[r2SCAN] Cu3RuMnAs (P21/m, No. 11): magnetic moment = 0.00 μB per formula unit